Simulation summary

vdW-DF2 run on Rh₃Al in Pm3̄m, no. 221 finished: cell volume per atom = 15.3 Å³ per atom
r2SCAN+rVV10 run on La₄As₂PSe in P2/m, no. 10 finished: spectral reflectance R(λ) at 450 nm = 30 %, spectral reflectance R(λ) at 550 nm = 30 %, spectral reflectance R(λ) at 633 nm = 30 %, spectral reflectance R(λ) at 650 nm = 30 %
DFT (r2SCAN) run on tetragonal SrMoO₄, neutral point defect V_O finished: total magnetic moment change ΔM upon vacancy formation = 0.00 Bohr magnetons
r2SCAN+rVV10 run on Tl4Ce3NpS8 in R-3m finished: effective mass of conduction electrons within the a–b plane = 7.7 mₑ, electron mass parallel to the c-axis = 6.1 mₑ
r2SCAN+U run on CoMn₅(PO₄)₆ in P1, no. 1 finished: [11̄0]-direction electron mass = 1.6 mₑ, electron m* at 2° relative to [110] = 2.2 mₑ
hybrid DFT (HSE06) run on KLiPbO₂ in C2/m, no. 12 finished: theoretical direct band gap = 3.57 eV, theoretical Eg (with SOC) = 3.32 eV, theoretical minimum vertical band gap in the presence of SOC = 3.55 eV
DFT (r2SCAN) run on CaSi₆N₈ in Imm2, no. 44 finished: formation enthalpy = -1.26 eV atom⁻¹
vdW-DF3-opt1 run on Hf₂Pd₂GaBi in P4̄m2, no. 115 (remark: without LO-TO splitting) finished: ω_max(Γ) = 192 cm^-1